Computed values

Task: estimate the DFT-r2SCAN result for La2Rh4PtSb3 (P-4m2).
Answer: optical dielectric constant (real part, 633 nm) -1.1 and imaginary relative permittivity (2nk) at 633 nm 16

Task: estimate the r2SCAN with HSE06 band edges result for Mn replacing Cu in chalcopyrite-type CuPN₂.
Answer: zero-phonon line for hole capture in charge state 0 2.97 eV, reorganisation energy λ for hole capture by a centre of charge 0 0.51 eV, mean phonon energy of the q → q + 1 hole-capture transition with q = 0 76 meV and emission peak energy for radiative hole capture in charge state 0 2.46 eV